Calculated properties

At the r2SCAN level, orthorhombic Ru4Si3 (space group #62) shows a unit cell volume (28 atoms) of 355.3 Å³ and a volume per atom of 12.69 Å³.

According to PBE, monoclinic MnCs2I4 (space group #11) has a unit cell volume (14 atoms) of 726.7 Å³ and a volume per atom of 51.91 Å³.

According to PET-OMat-S (machine-learned potential), monoclinic SbTe2 (space group #12) has a unit cell volume of 405.8 Å³ and a number of formula units Z of 4.

At the PET-OMat-S (machine-learned potential) level, Ac2AlInTe4 (space group Pm) shows a unit cell volume of 264.9 Å³ and a number of atoms in the cell of 8.

At the PBE+D4 level, cubic bismuth antimonide (BiSb) (space group #216) shows a unit cell volume of 347.5 Å³ and a number of formula units Z of 4.

At the PBE level, LaMn5As3 (space group Cmcm) shows a unit cell volume of 569.5 Å³ and a number of atoms in the cell of 36.

According to r2SCAN, orthorhombic SnNi2Sb (space group #57) has a unit cell volume (Z = 4) of 272.0 Å³.

At the r2SCAN level, Ni2InGe (space group P21/c) shows a unit cell volume (Z = 4) of 236.8 Å³ and a volume per atom of 14.80 Å³.

At the r2SCAN level, AlTa3N6 (space group I41/amd) shows a unit cell volume (80 atoms) of 975.2 Å³.

According to HSE06, orthorhombic AuCaP (space group #63) has a unit cell volume of 250.5 Å³, a number of atoms in the cell of 12 and a volume per atom of 20.88 Å³.

According to r2SCAN, orthorhombic PtCs2As2 (space group #67) has a unit cell volume of 736.6 Å³ and a number of formula units Z of 4.

At the r2SCAN+U level, tetragonal OsMnNa2O6 (space group #87) shows a unit cell volume of 218.2 Å³ and a number of atoms in the cell of 20.